Computed values

crystal	symmetry	method	result
CuIr3	Pm-3m, cubic	LDA	volume of the unit cell (4 atoms) 53.25 Å³
Al2NP	P-4m2, tetragonal	r²SCAN	volume of the conventional unit cell (4 atoms) 59.21 Å³
Pb7O4(BO3)Br3	C2/c	SCAN	unit cell volume (144 atoms) 3096 Å³; volume per atom 21.50 Å³
C2SiZr	P3m1, trigonal	GGA-PBEsol	volume of the unit cell (Z = 3) 157.9 Å³; volume per atom 13.16 Å³